Simulation summary

Within DFT-r2SCAN, AgPdF4 (C2/m, No. 12) is found to have a distance to the convex hull of 31 meV atom⁻¹, an E_coh per atom of 3.15 eV atom⁻¹ and a volumetric mass density of 5.45 g cm⁻³.
BaPt2ZnGa (I-4m2, No. 119) was studied in DFT-r2SCAN, where its CIELAB lightness L* equals 76, its CIE 1976 a* coordinate equals 3, its CIELAB b* equals 5 and its chroma (C*ab) equals 5.
The (101) facet of Th2S3-type Ti2O3 (Pnma, No. 62) (O termination above O and Ti, from the bulk band edges) was studied in r2SCAN+U, where its surface EA equals 3.5 eV.
Within r2SCAN+rVV10, NH4Al(BH4)4 (Fddd) is found to have a shear modulus of 4.6 GPa, a Young's modulus of elasticity of 12.2 GPa, a transverse contraction ratio of 0.33, a volumetric mass density of 0.80 g cm⁻³, a B of 10.5 GPa and an A^U of 2.1.
Within DFT-r2SCAN, BaPbTeO6 (P312, No. 149) is found to have an E_f of -1.6 eV atom⁻¹.
Ni3Mo/a-ZrO2 was studied in r2SCAN with HSE06 band edges (remark: a learned potential made the glass; doubtful), where its EF − Ev at the interface equals 3.533 eV.
Within DFT-r2SCAN, SrCa2Al6 (P6/mmm, No. 191) is found to have a spectral extent of optical hyperbolicity of 0.35 eV and an average imaginary part of the interband relative permittivity (800–2500 nm) of 8.8.
Within r2SCAN+DMFT at 600 K with a fixed double counting, Cr3Al2Ge4 (Pmmn, No. 59) is found to have a relative change in ρ at one-tenth of the assumed scattering rate of 4 %, a DMFT power factor in the paramagnetic state at 600 K of 0.0 μW/(cm K²) and a paramagnetic-state electron thermal conductivity at 600 K from dynamical mean-field theory of 5.0 W/m-K.
Within DFT-r2SCAN, TiNi7Sb2As2 (I4/mmm, No. 139) is found to have a Ti 3d partial density of states at the Fermi level per eV per Ti atom of 0.16, a Ni 3d partial density of states at the Fermi level per eV per Ni atom of 0.35, a Sb 5s partial density of states at the Fermi level per eV per Sb atom of 0.077, a Sb 5p partial density of states at the Fermi level per eV per Sb atom of 0.32, an As 4s partial density of states at the Fermi level per eV per As atom of 0.012 and an As 4p partial density of states at the Fermi level per eV per As atom of 0.44.
Within r2SCAN+rVV10, Na2HfTe3 (C2/m) is found to have a distance to the convex hull of 0.0 meV atom⁻¹, an E_coh per atom of 3.84 eV atom⁻¹, a volumetric mass density of 5.76 g cm⁻³ and a ΔEf with SOC of -1.085 eV atom⁻¹.
Within r2SCAN+rVV10, Ba2AgSi (R3m, No. 160) is found to have a ⟨q_Bader⟩(Ba) of 0.96 e, a ⟨q_Bader⟩(Ag) of -0.64 e and a ⟨q_Bader⟩(Si) of -1.10 e.
Mg2ZnO3 (Cmc2_1, No. 36) was studied in DFT-r2SCAN (remark: signs depend on the cell's orientation), where its second-order non-linear optical coefficient d33 equals -4.13 pm/V, its second-order non-linear optical coefficient d31 equals 1.18 pm/V and its second-order non-linear optical coefficient d32 equals 1.07 pm/V.